antifluorite Rb2Se in Fm-3m by DFT-r2SCAN -> unit cell volume (12 atoms) 522.1 Å³, volume per atom 43.51 Å³
MnAlGe in I4mm by DFT-r2SCAN -> volume of the conventional unit cell (Z = 2) 76.51 Å³, volume per atom 12.75 Å³